{"formula": "(010)-oriented Fe3Mn2 surface", "sg": "No. 67", "xc": "r²SCAN", "surface energy per unit area [J m⁻²]": 1.9}
{"formula": "AsGe2La6S3", "sg": "No. 12", "xc": "r2SCAN+rVV10", "V/N [Å³/atom]": 28}
{"formula": "L12 GeNi3", "sg": "No. 221", "case": "isolated Ga impurity", "xc": "r²SCAN", "remark": "it replaces Ge", "enthalpy of dissolution per solute atom at saturation [eV]": -0.01, "volume change ΔV [Å³ per solute atom]": 0.2}
{"formula": "ilmenite-type magnesium metastannate", "case": "N_O center", "xc": "r2SCAN with HSE06 band edges", "triple donor level (+3/+2) above E_v [eV]": 1.19, "triple donor level (+3/+2) below E_c [eV]": 3.32, "acceptor ionization energy (0/-1) [eV]": 2.84, "acceptor level (0/-1) below E_c [eV]": 1.68}